DFT results

HSEsol gives FeCu7 (I4/mmm) a net magnetization of 0.42 μB/atom.
DFT-r2SCAN gives TiSe5 (Cmcm) a net magnetization of 0.00 μB/atom.
r2SCAN+D4 gives schafarzikite (FeSb₂O₄) (remark: in its own antiferromagnetic order) a net magnetization of 0.00 μB/atom.
DFT-r2SCAN gives Sr2Mn2Ni15 (R-3m) a net magnetization of 0.85 μB/atom.
r2SCAN+rVV10 predicts that CaC₄N₆ (Pnnm) has a net magnetization of 0.00 μB/atom.
r2SCAN+rVV10 predicts that SrNi (R-3m) has a net magnetization of 0.00 μB/atom.
DFT-r2SCAN gives MoB3 (R-3m) a net magnetization of 0.00 μB/atom.
r2SCAN+rVV10 predicts that Ac₂YBaSbTe₃ (P4/mmm) has a net magnetization of 0.00 μB/atom.
r2SCAN+U gives MnGeTeO₆ (P3̄1c) a net magnetization of 0.00 μB/atom.
MS-B86bl predicts that VS₂ (R3m) (at 0.5 GPa) has a net magnetization of 0.32 μB/atom.
DFT (LDA) gives ε-Pu (remark: not the ground state) a net magnetization of 5.58 μB/atom.
r2SCAN+rVV10 gives Th₂CaN₃F (Cmcm) a net magnetization of 0.00 μB/atom.
r2SCAN+rVV10 predicts that LaC₉ (P6̄2m) has a net magnetization of 0.00 μB/atom.
r2SCAN+U gives Co₃O₂F₄ (P1̄) a net magnetization of 0.33 μB/atom.
r2SCAN+rVV10 gives Bi₄AgPdLa₂ (P4/nmm) a net magnetization of 0.00 μB/atom.
r2SCAN+U predicts that CrSnAsO6 (P42nm) has a net magnetization of 0.00 μB/atom.